Mn7PtN2 [P4/mmm] was studied in r2SCAN, where its net moment equals 0.00 μB/formula unit. Within B3LYP, MgS2Zn [Pna21] is found to have a net moment of 0.00 μB/formula unit. AgHf4Pd [P4/mmm] was studied in r²SCAN+rVV10, where its net moment equals 0.00 μB/formula unit. Within HSE06+D3, CuC2H6SeCl [P21/c] is found to have a net moment of 0.00 μB/formula unit. Within r2SCAN, Cu5NbO4 [P4/n] is found to have a net moment of 0.00 μB/formula unit. Al4GaMn5 [P4/mmm] was studied in LAK (remark: another spin order may be lower), where its net moment equals 16.79 μB/formula unit. Within r2SCAN, As16EuGa14Si [I-42m] (remark: the magnetic order is undecided) is found to have a net moment of 6.91 μB/formula unit. SrTl3 [Fm-3m] was studied in PBEsol, where its net moment equals 0.00 μB/formula unit.